DFT results

compound; space group; system; method; result
trigonal BaSrZn2SiSn; P3m1, no. 156; -; GGA-PBEsol; formation energy -0.46 eV/atom
cubic HoHO; F-43m, no. 216; -; r²SCAN; "largest Pockels coefficient 3.10 pm/V; largest n3r 28.9 pm/V; largest n3r over the permittivity along the field 1.97 pm/V; refractive index 2.104"
cubic ScPt2Sn; Fm-3m, no. 225; -; r²SCAN; "density 12.97 g/cm³; energy above competing phases 96 meV/atom; cohesive energy 5.57 eV/atom; states at Fermi level 0.47 per eV per atom"
orthorhombic Cu3NbSe2S2; Cmm2, no. 35; 600 K; r²SCAN; "lattice thermal conductivity 2.4 W/(m K); isotopically pure lattice thermal conductivity 2.4 W/(m K); lattice thermal conductivity in 100 nm grains 1.6 W/(m K); lattice thermal diffusivity 1.3 mm²/s; isochoric heat capacity 1.87 MJ/(m³ K); heat capacity weighted anharmonic linewidth percent of frequency 5.9"